DFT results

According to r2SCAN, monoclinic Sr₂PtSn₃ (Cm) has a 4d-projected local density of states at the Fermi level per eV per strontium atom of 0.23, a 5d-projected local density of states at the Fermi level per eV per platinum atom of 0.16, a 5s-projected local density of states at the Fermi level per eV per tin atom of 0.046 and a 5p-projected local density of states at the Fermi level per eV per tin atom of 0.29.

According to r2SCAN, hexagonal ScRh₆P₄ (P6̄) has a 3d-projected local density of states at the Fermi level per eV per scandium atom of 0.51, a 4d-projected local density of states at the Fermi level per eV per rhodium atom of 0.47 and a 3p-projected local density of states at the Fermi level per eV per phosphorus atom of 0.19.

At the r2SCAN level, monoclinic Y₆Mg₂C (C2/m) shows a 4d-projected local density of states at the Fermi level per eV per yttrium atom of 0.53 and a 2p-projected local density of states at the Fermi level per eV per carbon atom of 0.047.

At the r2SCAN level, hexagonal Sc₆RuTe₂ (P6̄2m) shows a 3d-projected local density of states at the Fermi level per eV per scandium atom of 1.14, a 4d-projected local density of states at the Fermi level per eV per ruthenium atom of 0.63, a 5s-projected local density of states at the Fermi level per eV per tellurium atom of 0.008 and a 5p-projected local density of states at the Fermi level per eV per tellurium atom of 0.064.

According to r2SCAN, cubic HfZrRhIr (F4̄3m) has a 5d-projected local density of states at the Fermi level per eV per hafnium atom of 0.67, a 4d-projected local density of states at the Fermi level per eV per zirconium atom of 0.83, a 4d-projected local density of states at the Fermi level per eV per rhodium atom of 0.79 and a 5d-projected local density of states at the Fermi level per eV per iridium atom of 0.59.

According to r2SCAN, orthorhombic Y₂CuZn₃ (Pmm2) has a 4d-projected local density of states at the Fermi level per eV per yttrium atom of 1.26, a 3d-projected local density of states at the Fermi level per eV per copper atom of 0.10 and a 3d-projected local density of states at the Fermi level per eV per zinc atom of 0.012.

According to r2SCAN+rVV10, AgTaNbS4 (P3m1) has a 4d-projected local density of states at the Fermi level per eV per silver atom of 0.021, a 5d-projected local density of states at the Fermi level per eV per tantalum atom of 1.02, a 4d-projected local density of states at the Fermi level per eV per niobium atom of 0.85 and a 3p-projected local density of states at the Fermi level per eV per sulfur atom of 0.12.

At the r2SCAN level, orthorhombic HfNb₂Mn (Immm) shows a 5d-projected local density of states at the Fermi level per eV per hafnium atom of 0.47, a 4d-projected local density of states at the Fermi level per eV per niobium atom of 0.66 and a 3d-projected local density of states at the Fermi level per eV per manganese atom of 0.63.

At the r2SCAN level, cubic AuCdSb (F4̄3m) shows a 5d-projected local density of states at the Fermi level per eV per gold atom of 0.090, a 4d-projected local density of states at the Fermi level per eV per cadmium atom of 0.003, a 5s-projected local density of states at the Fermi level per eV per antimony atom of 0.028 and a 5p-projected local density of states at the Fermi level per eV per antimony atom of 0.35.

At the r2SCAN level, tetragonal Pd₂MnGa (I4/mmm) shows a 4d-projected local density of states at the Fermi level per eV per palladium atom of 0.27, a 3d-projected local density of states at the Fermi level per eV per manganese atom of 0.21, a 4s-projected local density of states at the Fermi level per eV per gallium atom of 0.053 and a 4p-projected local density of states at the Fermi level per eV per gallium atom of 0.49.

According to r2SCAN, Ca2PdCu3Sn4 (P-4m2) has a 3d-projected local density of states at the Fermi level per eV per calcium atom of 0.37, a 4d-projected local density of states at the Fermi level per eV per palladium atom of 0.31, a 3d-projected local density of states at the Fermi level per eV per copper atom of 0.12, a 5s-projected local density of states at the Fermi level per eV per tin atom of 0.073 and a 5p-projected local density of states at the Fermi level per eV per tin atom of 0.52.

According to r2SCAN, monoclinic Sc₄HfZr₃ (C2/m) has a 3d-projected local density of states at the Fermi level per eV per scandium atom of 1.11, a 5d-projected local density of states at the Fermi level per eV per hafnium atom of 1.31 and a 4d-projected local density of states at the Fermi level per eV per zirconium atom of 1.45.

According to r2SCAN, orthorhombic RbCuScS₃ (Cmcm) has a 3d-projected local density of states at the Fermi level per eV per copper atom of 0.88, a 3d-projected local density of states at the Fermi level per eV per scandium atom of 0.11 and a 3p-projected local density of states at the Fermi level per eV per sulfur atom of 0.65.

At the r2SCAN level, monoclinic Mg₁₃Mn (C2/m) shows a 3d-projected local density of states at the Fermi level per eV per manganese atom of 0.90.

At the r2SCAN level, tetragonal BaCuAuSn₂ (I4̄m2) shows a 5d-projected local density of states at the Fermi level per eV per barium atom of 0.43, a 3d-projected local density of states at the Fermi level per eV per copper atom of 0.11, a 5d-projected local density of states at the Fermi level per eV per gold atom of 0.094, a 5s-projected local density of states at the Fermi level per eV per tin atom of 0.045 and a 5p-projected local density of states at the Fermi level per eV per tin atom of 0.45.

According to r2SCAN, cubic Y₄Rh₇As₆ (Im3̄m) has a 4d-projected local density of states at the Fermi level per eV per yttrium atom of 0.26, a 4d-projected local density of states at the Fermi level per eV per rhodium atom of 0.56, a 4s-projected local density of states at the Fermi level per eV per arsenic atom of 0.046 and a 4p-projected local density of states at the Fermi level per eV per arsenic atom of 0.24.